Simulation summary

We ran r²SCAN on L1₁-ordered CuPt and found that its Tc (μ* = 0.10) is 0.00 K and its Tc (μ* = 0.16) is 0.00 K.
We ran PBEsol+SOC on WTa (P2₁/m) and found that its Tc (μ* = 0.10) is 0.46 K and its Tc (μ* = 0.16) is 0.00 K.